First-principles data

Q: What does SevenNet-l3i5 (machine-learned potential) give for Cr3Mn3Ir2 [P-6m2]?
A: The conventional cell volume is 97.08 Å³ and the number of formula units Z is 1.

Q: What does r2SCAN+SOC give for Ti4C3 [C2/m]?
A: The cell volume (14 atoms) is 161.4 Å³.

Task: estimate the PBEsol+U result for Cs2CdZnF6 [Fm-3m].
Answer: cell volume 646.9 Å³ and number of atoms in the cell 40

Task: estimate the r2SCAN+rVV10 result for BaMn(BO3)2 [R-3].
Answer: unit-cell volume (hexagonal axes) 348.0 Å³, number of formula units Z 3 and volume per atom 11.60 Å³

Task: estimate the r2SCAN result for Zr5SiSb2 [I4/mcm].
Answer: unit cell volume (32 atoms) 671.7 Å³ and volume per atom 20.99 Å³

Q: What does OFR2 give for Cr3Si-type V3Pt?
A: The conventional cell volume (Z = 2) is 108.1 Å³ and the volume per atom is 13.51 Å³.

Task: estimate the HSE12s result for CsRb4I2Cl3 [Immm].
Answer: volume of the unit cell 876.7 Å³ and number of formula units Z 2

Task: estimate the MACE-MPA-0 (machine-learned potential) result for TlAsSe2 [R3m].
Answer: cell volume V (hexagonal axes) 321.3 Å³, number of atoms in the cell 12 and volume per atom 26.78 Å³

Q: What does MACE-MPA-0+D3(BJ) (machine-learned potential) give for GaAlAs2 [Cm]?
A: The cell volume (24 atoms) is 550.3 Å³.

Task: estimate the PET-MAD-S 1.6 (machine-learned potential) result for fcc iridium [Fm-3m].
Answer: unit cell volume (4 atoms) 57.18 Å³

Q: What does r2SCAN give for HfCl [Fm-3m]?
A: The unit cell volume is 141.3 Å³ and the number of atoms in the cell is 8.

Q: What does r2SCAN+rVV10 give for NdPd3H4 [Cmm2]?
A: The cell volume V (64 atoms) is 689.9 Å³.

Task: estimate the r2SCAN result for CaGeI4 [Cmmm].
Answer: volume of the conventional unit cell (12 atoms) 483.0 Å³ and volume per atom 40.25 Å³

Task: estimate the PBEsol result for LiNaNb2Se6 [Pmm2].
Answer: conventional cell volume 270.9 Å³ and number of atoms in the cell 10

Q: What does GFN1-xTB (tight binding) give for CSi9 [I-4]?
A: The cell volume V (20 atoms) is 385.5 Å³.

Q: What does PBE give for ZrNb2C3 [Immm]?
A: The volume of the conventional unit cell is 141.5 Å³ and the number of atoms in the cell is 12.

Q: What does r2SCAN give for Li3Np2ZrS6 [C2/m]?
A: The volume of the unit cell is 488.2 Å³ and the number of formula units Z is 2.

Task: estimate the r2SCAN result for KLiCd3O4 [Cm].
Answer: volume of the unit cell (18 atoms) 272.9 Å³

Q: What does r2SCAN give for WMo2CrC4 [Imm2]?
A: The volume of the conventional unit cell (Z = 4) is 317.6 Å³.

Task: estimate the PBEsol result for RbLiZnTeS [C2221] (remark: doubtful: it relaxed to a cell whose proportions differ from the given one's by over 8%).
Answer: conventional cell volume 506.4 Å³, number of formula units Z 4 and volume per atom 25.32 Å³

Q: What does PBEsol give for tin(IV) oxide [I-42d]?
A: The unit cell volume (12 atoms) is 262.8 Å³ and the volume per atom is 21.90 Å³.

Task: estimate the r2SCAN result for Pt2Co2SiGe3 [Pm].
Answer: unit-cell volume 114.1 Å³, number of formula units Z 1 and volume per atom 14.26 Å³

Task: estimate the r2SCAN result for Li6Mn2ON2S [Pc].
Answer: cell volume 273.6 Å³, number of atoms in the cell 24 and volume per atom 11.40 Å³

Task: estimate the r2SCAN+rVV10 result for KGaCl3 [P21/c].
Answer: cell volume V 571.4 Å³ and number of formula units Z 4

Task: estimate the SG4 result for Fr4K2I3Cl3 [P-3m1].
Answer: volume of the conventional unit cell (12 atoms) 559.9 Å³ and volume per atom 46.66 Å³

Q: What does r2SCAN give for Sr4Ru4O11 [Pm]?
A: The unit cell volume (Z = 1) is 243.0 Å³.

Task: estimate the r2SCAN+rVV10 result for fluorite-type cobalt disilicide.
Answer: unit-cell volume 149.4 Å³ and number of atoms in the cell 12

Task: estimate the optB86b-vdW result for monoclinic germanium monoarsenide.
Answer: unit cell volume 562.1 Å³ and number of formula units Z 12

Q: What does r2SCAN+rVV10 give for chromic anhydride [R3]?
A: The conventional cell volume (hexagonal axes) is 721.4 Å³, the number of formula units Z is 12 and the volume per atom is 15.03 Å³.

Q: What does r2SCAN give for LiAlSi2O6 [Fmm2]?
A: The unit cell volume is 1310 Å³, the number of formula units Z is 8 and the volume per atom is 16.38 Å³.

Task: estimate the r2SCAN result for Cd3Zn5S8 [P3m1].
Answer: cell volume V 346.6 Å³ and number of formula units Z 1

Q: What does r2SCAN+rVV10 give for diiron trisulfide [Cc]?
A: The volume of the unit cell (20 atoms) is 415.0 Å³.